Within r2SCAN+rVV10, cubic NaBr(100) on top of hexagonal AlN(10-10) is found to have a work of separation per unit area of 0.716 J m-2, a shortest film–substrate distance of 2.36 Å and an interface dipole (ID) of -1.01 eV.
Within r2SCAN, an a-B0.8Hf0.2O1.37N0.15/1L-WSe2 stack (remark: a learned potential made the glass; this method failed its lab check) is found to have a dielectric film density of 3.399 g/cm³ and an optical dielectric constant of the insulator of 2.592.